First-principles data

BSE on r2SCAN gives α-cadmium(II) chromate a linear dichroism at the O 1s absorption edge of 3.36 Mb and a BSE core-exciton binding energy of the first O K-edge peak of 2.8 eV.